Computed values

* PtTeSe (P3m1): r²SCAN+rVV10 maximum ρλ over the transport axes 28.2 ×10⁻¹⁶ Ω m²
* Ag4Pt5 (I4/mmm): DFT-r2SCAN maximum ρλ over the transport axes 13.8 ×10⁻¹⁶ Ω m²
* La7Ga3N2 (Cmmm): DFT-r2SCAN maximum ρλ over the transport axes 27.1 ×10⁻¹⁶ Ω m²
* Zn6TiSc5 (Cmmm): DFT-r2SCAN maximum ρλ over the transport axes 20.2 ×10⁻¹⁶ Ω m²
* Sn2Rh2Ba2N (C2/m): DFT-r2SCAN maximum ρλ over the transport axes 40.9 ×10⁻¹⁶ Ω m²
* CoTmC (P42/mmc): DFT-r2SCAN maximum ρλ over the transport axes 69.2 ×10⁻¹⁶ Ω m²
* Y8As3NSe4 (R-3m): DFT-r2SCAN maximum ρλ over the transport axes 30.4 ×10⁻¹⁶ Ω m²
* IrRhNiW (I-4m2): DFT-r2SCAN maximum ρλ over the transport axes 11.2 ×10⁻¹⁶ Ω m²
* LaAuBi2 (I4/mmm): r²SCAN+rVV10 maximum ρλ over the transport axes 51.7 ×10⁻¹⁶ Ω m²
* PdTeSe (P21/m): DFT-r2SCAN maximum ρλ over the transport axes 22.0 ×10⁻¹⁶ Ω m²
* Bi3Ni2Te (C2/m): DFT-r2SCAN maximum ρλ over the transport axes 44.3 ×10⁻¹⁶ Ω m²
* Zr5Ni (Cm): DFT-r2SCAN maximum ρλ over the transport axes 20.2 ×10⁻¹⁶ Ω m²
* Cu8Ga2Si (C2/m): DFT-r2SCAN maximum ρλ over the transport axes 9.68 ×10⁻¹⁶ Ω m²
* Ti5S8 (Pm): r²SCAN+rVV10 maximum ρλ over the transport axes 616 ×10⁻¹⁶ Ω m²
* Ga7ZnSr2 (P-4m2): DFT-r2SCAN maximum ρλ over the transport axes 50.5 ×10⁻¹⁶ Ω m²
* PtVTa2 (P42/mmc): DFT-r2SCAN maximum ρλ over the transport axes 23.7 ×10⁻¹⁶ Ω m²
* ZrNb3 (Cmcm): DFT-r2SCAN maximum ρλ over the transport axes 8.33 ×10⁻¹⁶ Ω m²
* ZnLa4 (I4/mmm): DFT-r2SCAN maximum ρλ over the transport axes 39.9 ×10⁻¹⁶ Ω m², transport spin polarization P_t -4 %
* Al5Pt3La2 (Cmc21): DFT-r2SCAN maximum ρλ over the transport axes 65.8 ×10⁻¹⁶ Ω m²
* Ga2Y4C (I4/mmm): DFT-r2SCAN maximum ρλ over the transport axes 527 ×10⁻¹⁶ Ω m²
* Pd5Mg2Y (I4/mmm): DFT-r2SCAN maximum ρλ over the transport axes 18.0 ×10⁻¹⁶ Ω m²
* MgNb4S8 (P63/mmc): DFT-r2SCAN maximum ρλ over the transport axes 273 ×10⁻¹⁶ Ω m², transport spin polarization P_t 69 %
* AlCu2Pt6 (P42/mnm): DFT-r2SCAN maximum ρλ over the transport axes 14.5 ×10⁻¹⁶ Ω m²
* Ir2Mg3Sr4 (C2/m): DFT-r2SCAN maximum ρλ over the transport axes 40.9 ×10⁻¹⁶ Ω m²
* In6Pd3Ca (P21/m): DFT-r2SCAN maximum ρλ over the transport axes 26.7 ×10⁻¹⁶ Ω m²
* Pd5ScSi (P4/mmm): DFT-r2SCAN maximum ρλ over the transport axes 30.3 ×10⁻¹⁶ Ω m²
* In3Sc2Y (P4/mmm): DFT-r2SCAN maximum ρλ over the transport axes 70.5 ×10⁻¹⁶ Ω m²
* ScCoC2 (P4/nmm): DFT-r2SCAN maximum ρλ over the transport axes 38.7 ×10⁻¹⁶ Ω m²
* Al2Ir2CoTi2Mg (P-4m2): DFT-r2SCAN maximum ρλ over the transport axes 30.5 ×10⁻¹⁶ Ω m²
* Ca2Ni6GeC (R-3m): DFT-r2SCAN maximum ρλ over the transport axes 24.8 ×10⁻¹⁶ Ω m²
* SnInCoLa2 (P4/mmm): DFT-r2SCAN maximum ρλ over the transport axes 31.0 ×10⁻¹⁶ Ω m²
* Mn2Co3Ge (P-3m1): DFT-r2SCAN maximum ρλ over the transport axes 19.9 ×10⁻¹⁶ Ω m², transport spin polarization P_t 98 %